[DFT (r2SCAN)] Gd-Mg-Tl compound Gd2MgTl (Fm-3m): DOS at the Fermi level = 0.17 per eV per atom
[DFT (r2SCAN)] Sr-Mg-Ag compound SrMg7Ag5 (Imm2): DOS at the Fermi level = 0.43 per eV per atom
[DFT (r2SCAN)] GeNb2Ni2Si (Pmc2_1): DOS at the Fermi level = 0.60 per eV per atom
[r2SCAN+rVV10] strontium lanthanum telluride SrLa2Te3 (P-3m1): DOS at the Fermi level = 0.44 per eV per atom
[DFT (r2SCAN)] CGe2PuTc2 (P4/mmm): DOS at the Fermi level = 1.06 per eV per atom
[r2SCAN+rVV10] barium tin antimonide BaSn2Sb2 (I4/mmm): DOS at the Fermi level = 0.50 per eV per atom
[DFT (r2SCAN)] molybdenum cobalt platinum nitride Mo3CoPtN (P2_13): DOS at the Fermi level = 0.72 per eV per atom
[DFT (r2SCAN)] Au2InAl (R-3m): DOS at the Fermi level = 0.33 per eV per atom
[DFT (r2SCAN)] La2Mg3Zn (R-3m): DOS at the Fermi level = 0.63 per eV per atom
[DFT (r2SCAN)] Ba-Sr-Mg compound Ba5SrMg6 (Immm): DOS at the Fermi level = 0.80 per eV per atom
[DFT (r2SCAN)] Y-Sc-Cu compound YSc2Cu (Cmcm): DOS at the Fermi level = 0.70 per eV per atom
[DFT (r2SCAN)] Ti-Nb-Ir compound Ti2Nb2Ir (I4/mmm): DOS at the Fermi level = 0.80 per eV per atom
[DFT (r2SCAN)] Ti-Au-Zn compound Ti6AuZn (Pm-3): DOS at the Fermi level = 1.07 per eV per atom
[DFT (r2SCAN)] Co-In compound CoIn5 (I4/mcm): DOS at the Fermi level = 0.48 per eV per atom
[r2SCAN+U] yttrium americium titanium oxide YAm3Ti4O12 (P1): DOS at the Fermi level = 0.065 per eV per atom
[DFT (r2SCAN)] Ni-Rh-Bi compound NiRhBi2 (P-3m1): DOS at the Fermi level = 0.58 per eV per atom